CoIrGaAl intermetallic (No. 99) by r2SCAN => unit cell volume 50.36 Å³, number of atoms in the cell 4, volume per atom 12.59 Å³